Computed values

formula & space group & method & result \\
\hline
GaAlAsSb & Pmm2, No. 25 & GGA-PBE & conventional cell volume 107.2 Å³; number of formula units Z 1 \\
CaYTeSe & R3m, No. 160 & PET-OMAD-S (machine-learned potential) & conventional cell volume (hexagonal axes, 12 atoms) 316.5 Å³ \\
NaGaGeO$_{4}$ & I$\bar{4}$, No. 82 & MACE-MPA-0 (machine-learned potential) & conventional cell volume 211.4 Å³; number of atoms in the cell 14 \\
NiSc$_{2}$O$_{4}$ & P4$_{1}$22, No. 91 & r²SCAN+U & conventional cell volume (28 atoms) 327.0 Å³; volume per atom 11.68 Å³ \\
Sc$_{6}$AlGaN$_{8}$ & C2, No. 5 & r²SCAN & conventional cell volume 347.5 Å³; number of formula units Z 2 \\
zinc-blende ZnS & F$\bar{4}$3m, No. 216 & optB86b-vdW & conventional cell volume 157.8 Å³; number of formula units Z 4 \\
ZrO2 & P42/nmc & RPBE & conventional cell volume 71.40 Å³; number of formula units Z 2 \\
Ni$_{2}$IrTe$_{6}$ & P$\bar{3}$1m, No. 162 & r²SCAN+rVV10 & conventional cell volume (Z = 1) 211.0 Å³ \\